Simulation summary

formula & symmetry & experiment & functional & result \\
\hline
Fe3Rh3Si2 & P-4m2 & - & r2SCAN meta-GGA & largest atom-resolved magnetic moment 3.21 μB; net magnetization 1.23 T; absolute DOS spin polarization at EF 37 %; energetic preference for ferromagnetism over the lowest-lying alternative ordering 19 meV per magnetic atom \\
rock-salt NaCl & - & longitudinal speed of sound 4550 m/s, or 4.55 km/s (halite), Debye temperature 280 K (calorimetric, Debye fit near T = 0.3 theta) & LAK & polycrystalline longitudinal elastic wave velocity vl 5.293 km s⁻¹; θD^el 370.5 K \\